Calculated properties

At the r²SCAN level, Ti3Pd2In3 in Immm shows a shortest Ti–Pd distance of 2.76 Å, a shortest Pd–In distance of 2.77 Å, a minimum Ti–Ti interatomic distance of 3.00 Å and a minimum In–In interatomic distance of 3.01 Å.
According to r²SCAN, Cu2Mg3Si4O14 in C2/c has a shortest Si–O distance of 1.59 Å, a shortest Cu–O distance of 1.81 Å and a shortest Mg–O distance of 1.96 Å.
According to r²SCAN, HfCo6Zn6 in Immm has a minimum Co–Co interatomic distance of 2.40 Å, a shortest Co–Zn distance of 2.47 Å and a shortest Hf–Zn distance of 2.83 Å.
According to r2SCAN+U, Ca2YMoO6 in C2/m has a shortest Mo–O distance of 1.93 Å, a shortest Y–O distance of 2.20 Å and a shortest Ca–O distance of 2.37 Å.
At the r²SCAN level, HfAgZn2 in Cmcm shows a minimum Zn–Zn interatomic distance of 2.45 Å, a shortest Ag–Zn distance of 2.57 Å and a shortest Hf–Ag distance of 2.85 Å.
According to r2SCAN+rVV10, La4BiAsTe2 in P2/m has a shortest La–As distance of 3.08 Å, a shortest La–Bi distance of 3.22 Å and a shortest La–Te distance of 3.23 Å.
At the r2SCAN+rVV10 level, C2H10Cl4N2Zn in P212121 shows a shortest N–H distance of 1.03 Å, a shortest H–C distance of 1.09 Å, a shortest H–Cl distance of 2.13 Å and a shortest Zn–Cl distance of 2.24 Å.
At the r²SCAN level, CsTc2F11 in Ibam shows a shortest Tc–F distance of 1.85 Å and a shortest Cs–F distance of 3.17 Å.